Calculated properties

ZnCuTi4 (P4/mmm) by r²SCAN -> volume of the unit cell 93.82 Å³, number of atoms in the cell 6
Zn3Ag2 (P-3m1) by PET-MAD-S 1.6 (machine-learned potential) -> volume of the unit cell 86.39 Å³, number of formula units Z 1, volume per atom 17.28 Å³